| formula | space group | theory | E_g (QSGW with vertex corrections) [eV] | smallest direct gap in vertex-corrected quasiparticle self-consistent GW [eV] |
|---|---|---|---|---|
| TaInCaSrO₆ | Pc | QSGW with the vertex | 7.19 | 7.35 |